MS-PBEl gives AgPd$_{5}$InSb [I4mm] (remark: doubtful: the cell and its end members may not have kept one structure) a ΔH$_{mix}$ relative to Ag$_{6}$InSb (I4/mmm) and Pd$_{6}$InSb (I4/mmm) of -46.34 meV/atom.